First-principles data

Compound & Symmetry & Theory & Result \\
\hline
LaSbO$_{3}$ & P2$_{1}$/m & DFT-HSE06 & calculated bandgap in the monolayer limit 3.38 eV \\
BaSn$_{3}$I$_{8}$ & R$\bar{3}$m & DFT-HSE06 & calculated bandgap in the monolayer limit 2.87 eV \\
FeSO$_{3}$·3H$_{2}$O & P2$_{1}$/c & DFT-HSE06 & calculated bandgap in the monolayer limit 4.00 eV \\
GaTeCl & Pnnm & DFT-HSE06 & calculated bandgap in the monolayer limit 3.20 eV \\
CaLaCu & I4mm & r2SCAN+rVV10 & calculated bandgap in the monolayer limit 0.00 eV \\
SnGeAsP & P3m1 & DFT-HSE06 & calculated bandgap in the monolayer limit 1.48 eV \\
GaSe & C2/m & r2SCAN+rVV10 & calculated bandgap in the monolayer limit 2.37 eV; calculated E$_{g}$,dir (monolayer) 2.53 eV \\
C$_{7}$H$_{4}$CoO$_{2}$S & C2/c & DFT-HSE06 & calculated bandgap in the monolayer limit 3.18 eV \\
LiVI$_{4}$ & P$\bar{1}$ & DFT-HSE06 & calculated bandgap in the monolayer limit 1.46 eV \\